{"formula": "Pt₄Al₃Ga", "sg": "Im-3m", "xc": "RPA@r²SCAN", "remark": "doubtful: the cell and its end members may not have kept one structure", "alloy formation enthalpy from the Pm-3m parent compounds PtAl and PtGa [meV/atom]": 3.607}